Simulation summary

Q: What does DFT-r2SCAN give for CsNaMgPb (space group #40) (+1.5% strain along the [001] axis, no transverse cell relaxation) (remark: doubtful: the average over energy may be far from the value at the Fermi level itself, and can even change the other way)?
A: The density of states within about 0.2 eV of the Fermi level is 0.309 states/eV per atom.

Q: What does DFT-r2SCAN give for GdSiBO5 (space group P31)?
A: The field gradient Vzz (B) is 0.62 ×10²¹ V/m², the field gradient's asymmetry (B) is 0.79, the quadrupole coupling size (B) is 0.611 MHz and the highest NQR line (B) is 0.336 MHz.

Task: estimate the DFT-HSE06 result for Sr₂LaSc₃Sn₂O₁₂ (space group #146).
Answer: volume 13.1 Å³/atom

Q: What does r2SCAN+rVV10 give for K₂Ca₃Co₈Ge₈ (space group #139)?
A: The theoretical band gap is 0.00 eV.